DFT results

formula; symmetry; functional; mean distance from W to its 9 nearest neighbours [Å]
Mo5WFe2S8; P1; DFT-r2SCAN; 2.553